DFT results

glassy Bi–La–Nb–O (24.2 at.% Bi, 7.9 at.% La, 5.7 at.% Nb and 62.3 at.% O) by r2SCAN+rVV10 (remark: a learned potential made the glass) → mass per unit volume 7.270 g cm⁻³, elastic modulus (E) 50.784 GPa, mean cationic coordination number ⟨CN⟩ 5.557, average bond length 2.291 angstrom, formation energy per atom -2.114 eV atom⁻¹
Cr$_{4}$Co$_{4}$Ga$_{3}$ (I4/mmm) by DFT-r2SCAN → crystal density 8.22 g cm⁻³, cohesive energy 3.81 eV atom⁻¹, D(E$_{F}$) 0.40 per eV per atom